## C40 tantalum digermanide
CHGNet 0.3.0 (machine-learned potential) results
unit-cell volume: 147.6 Å³
number of atoms in the cell: 9

## AgZn₃ScSe₅ (silver zinc scandium selenide) [P3m1]
r2SCAN+rVV10 results
unit cell volume (Z = 1): 221.4 Å³

## MnAs₂O₄ [P2₁/c]
r2SCAN+U results
volume of the unit cell: 435.7 Å³
number of formula units Z: 4

## B2 CuZr
EAM (force field) results
unit cell volume (Z = 1): 33.46 Å³
volume per atom: 16.73 Å³